Simulation summary

tetragonal VMoRu in #129 by r2SCAN meta-GGA -> ΔEf -0.14 eV/atom
Ti3NbV2(PO4)6 in R3 by r2SCAN+U shifted to the HSE06 gap -> calculated excess of the optical onset over the energy gap 0.00 eV, E_onset (direct absorption, α = 10/μm) 1.28 eV, direct-transition absorption coefficient α(589 nm) 1.1 per μm, ideal solar conversion efficiency of a 0.5 micron thick PV cell without phonon-assisted absorption 22.8 %
LaSnSe in P4/nmm by r2SCAN+rVV10 -> plasma frequency 4.83 eV, rms electron group velocity at EF 7.39 ×10⁵ m/s, ρλ 19.3 ×10⁻¹⁶ Ω m², plasma frequency along the direction where it is lowest 1.28 eV, ωp,max 5.85 eV, resistivity scaling figure of merit ρλ for the best axis 13.6 ×10⁻¹⁶ Ω m²
Gd2OSeF2 in P63/m, 155Gd Mössbauer spectrum by r2SCAN meta-GGA -> mean isomer shift δ with respect to a source in SmPd3 0.58 mm/s
tetragonal TlSe by r2SCAN+rVV10 (remark: without LO-TO splitting) -> highest-frequency Γ mode without LO–TO splitting 197 cm-1
orthorhombic SiSe in #36 by N12-SX -> calculated band gap 1.05 eV
triclinic Na14Fe2O9 in #2 by r2SCAN+U -> TC 2.9 K, mean-field transition temperature TMF 3.9 K, Weiss temperature θW 3.9 K, magnon bandwidth 0.80 meV, spin-wave stiffness 2.9 meV Å², exchange stiffness constant 0.03 pJ/m
trigonal AgCuSnF6 in #163 by r2SCAN meta-GGA -> number of 4d electrons per silver atom in filled states 10, mean energy of the filled silver 4d states measured from the Fermi level -2.87 eV, mean energy of the filled copper 3d states measured from the Fermi level -0.46 eV, number of 5s electrons per tin atom in filled states 0.6, mean energy of the filled tin 5s states measured from the Fermi level -10.26 eV